cubic MnV2O4
functional: vdW-DF2
conventional cell volume: 644.0 Å³
number of atoms in the cell: 56

hexagonal Hg [No. 194]
functional: DFT (PBEsol)
cell volume V (2 atoms): 47.41 Å³

orthorhombic TaMoTe4 [No. 31]
functional: vdW-DF-cx
volume of the conventional unit cell: 302.9 Å³
number of formula units Z: 2
volume per atom: 25.24 Å³

monoclinic GeSb2S2Te2 [No. 8]
functional: PET-OMat-S (machine-learned potential)
volume of the conventional unit cell: 865.9 Å³
number of formula units Z: 4

B2 MgAg [No. 221]
functional: DFT (PBEsol)
volume of the unit cell: 35.35 Å³
number of formula units Z: 1
volume per atom: 17.68 Å³

monoclinic Ni2Pt [No. 12]
functional: DFT (r2SCAN)
cell volume V: 299.0 Å³
number of atoms in the cell: 24

trigonal YAlInN3 [No. 156]
functional: PBE+rVV10L
volume of the unit cell (Z = 1): 71.92 Å³

trigonal BaFeSbO6 [No. 149]
functional: DFT (r2SCAN)
cell volume V (9 atoms): 131.7 Å³